First-principles data

[the study of a defect (r2SCAN, against HSE06's band edges)] In6MoO12 (R-3), interstitial F: defect's formation energy in mid-gap, under the growth that favours it = 1.86 eV, interstitial's formation energy in mid-gap, from its element = -0.97 eV
[the study of a defect (r2SCAN+rVV10, against HSE06's band edges)] SrSCl (#71), Hᵢ: defect's formation energy in mid-gap, under the growth that favours it = 1.74 eV